Q: What does SG4 give for BaGeIn4Si2 (space group P4/mmm, tetragonal)?
A: The conventional cell volume is 200.0 Å³ and the number of atoms in the cell is 8.

Task: estimate the DFT (r2SCAN) result for Mo2Nb2Ta3 (space group R-3m, rhombohedral).
Answer: conventional cell volume (hexagonal axes, Z = 3) 362.5 Å³ and volume per atom 17.26 Å³

Q: What does DFT-PBEsol give for Al2CuW (space group P4/mmm, tetragonal)?
A: The conventional cell volume (4 atoms) is 56.25 Å³.

Task: estimate the r2SCAN+U result for Ni3O5Si (space group R-3, rhombohedral).
Answer: conventional cell volume (hexagonal axes) 642.1 Å³ and number of formula units Z 6

Q: What does DFT (r2SCAN) give for Zr11O6 (space group P31m)?
A: The conventional cell volume (51 atoms) is 811.9 Å³.

Task: estimate the r2SCAN+rVV10 result for I4PbSr (space group P2/m, monoclinic).
Answer: conventional cell volume (6 atoms) 263.0 Å³

Task: estimate the r2SCAN+rVV10 result for Ac6S14Si2Zn (space group P3, trigonal).
Answer: conventional cell volume 581.7 Å³ and number of formula units Z 1

Q: What does r2SCAN+rVV10 give for Cu2MnS2 (space group P-3m1, trigonal)?
A: The conventional cell volume (Z = 1) is 75.70 Å³.

Task: estimate the DFT (LDA) result for ScIn2AlN4 (space group Cmmm).
Answer: conventional cell volume 176.1 Å³ and number of atoms in the cell 16

Q: What does r2SCAN+rVV10 give for calcium metavanadate (space group Cmce, orthorhombic)?
A: The conventional cell volume (Z = 4) is 510.8 Å³ and the volume per atom is 14.19 Å³.

Q: What does r2SCAN+rVV10 give for TiVS4 (space group C2/m)?
A: The conventional cell volume (12 atoms) is 220.9 Å³ and the volume per atom is 18.41 Å³.

Q: What does DFT (r2SCAN) give for Ga5O12Sc3 (space group P21, monoclinic)?
A: The conventional cell volume (Z = 2) is 447.2 Å³ and the volume per atom is 11.18 Å³.

Task: estimate the EAM (force field) result for Al2Ti (space group I4/mmm, tetragonal).
Answer: conventional cell volume 103.3 Å³ and number of formula units Z 2

Task: estimate the SCAN result for full-Heusler Ru2SnTi.
Answer: conventional cell volume (16 atoms) 242.1 Å³ and volume per atom 15.13 Å³

Q: What does r2SCAN+SOC give for CHfInTa (space group P-6m2, hexagonal)?
A: The conventional cell volume is 130.7 Å³, the number of atoms in the cell is 8 and the volume per atom is 16.34 Å³.

Task: estimate the DFT (r2SCAN) result for CaGa2N2 (space group R-3m).
Answer: conventional cell volume (hexagonal axes) 198.2 Å³, number of formula units Z 3 and volume per atom 13.21 Å³

Q: What does r2SCAN+rVV10 give for AlC6Cs2MnN6 (space group Fm-3m, cubic)?
A: The conventional cell volume is 1012 Å³, the number of atoms in the cell is 64 and the volume per atom is 15.81 Å³.

Q: What does DFT (r2SCAN) give for LaLiPbSeTe2 (space group Cmcm, orthorhombic)?
A: The conventional cell volume (24 atoms) is 728.6 Å³.

Task: estimate the PET-OMAD-S (machine-learned potential) result for K4Pt2S2TeSe (space group Cm).
Answer: conventional cell volume 528.2 Å³, number of formula units Z 2 and volume per atom 26.41 Å³

Q: What does optB88-vdW give for monoclinic lithium zirconate (space group C2/c, monoclinic)?
A: The conventional cell volume is 244.6 Å³, the number of atoms in the cell is 24 and the volume per atom is 10.19 Å³.

Q: What does DFT (r2SCAN) give for F6Mg2NaRb (space group Cmc21, orthorhombic)?
A: The conventional cell volume (40 atoms) is 505.6 Å³.

Task: estimate the DFT (r2SCAN) result for AsGePt2Sc4 (space group Pm, monoclinic).
Answer: conventional cell volume 153.2 Å³, number of formula units Z 1 and volume per atom 19.15 Å³

Q: What does DFT-PBE give for Cd4Se7Zn3 (space group Imm2, orthorhombic)?
A: The conventional cell volume is 756.2 Å³ and the number of formula units Z is 2.

Task: estimate the r2SCAN+rVV10 result for BrClCsH (space group Ima2, orthorhombic).
Answer: conventional cell volume (Z = 4) 501.8 Å³